First-principles data

compound  space group  case  theory  remark  thermopower S with 1e+18 carriers/cm³ at 600 K [uV/K]  thermopower S with 1e+19 carriers/cm³ at 600 K [uV/K]  thermopower S with 1e+20 carriers/cm³ at 600 K [uV/K]  thermopower S with 1e+21 carriers/cm³ at 600 K [uV/K]
Cs₂TeO₃  P321  n-type carriers  r2SCAN+SOC  -  -713  -515  -319  -135
Sr₃AlSb₃  Cmce  n-type carriers  HSE06+SOC  -  -497  -304  -148  -57
LiMg₂RuH₇  P6₃/mmc  n-type carriers  r2SCAN+SOC  -  -654  -456  -262  -98
antiperovskite Ba₃SnO  Pm3̄m  n-type carriers  r2SCAN+SOC  The undoped crystal's own electrons and holes change the coefficient by 10 μV/K or more up to 10¹⁹ per cm³ at 300 K, up to 10²⁰ at 600 K and up to 10²⁰ at 900 K, and the second set's often at heavier doping and lower temperature too. Those values, of which some even have their sign reversed, hang on the overlap, and on giving electrons and holes the same relaxation time. r2SCAN can close a real gap. HSE06 gives these bands a gap of 0.04 eV  30  9  -100  -79
Ba₂CuO₂F  R3̄m  holes  HSE06+SOC  The holes are so heavy that they may hop rather than move in bands, which the calculation assumes  882  683  485  285
GeRuSe  Pmn21  holes  HSE06+SOC  -  746  548  354  182
Ba₂YNbO₆  Fm3̄m  n-type carriers  HSE06+SOC  -  -731  -532  -335  -142
SrAs₂O₆  P6₃/mcm  holes  r2SCAN+SOC  The holes are so heavy that they may hop rather than move in bands, which the calculation assumes  878  680  482  284